{"formula": "BaTeF6", "sg": "Fdd2", "xc": "r2SCAN+rVV10", "conventional cell volume [Å³]": 1998, "number of atoms in the cell": 128}